DFT results

With SevenNet-0 (machine-learned potential), we obtain for Heusler VMn₂Al in Fm-3m, no. 225 a conventional cell volume (Z = 4) of 197.1 Å³.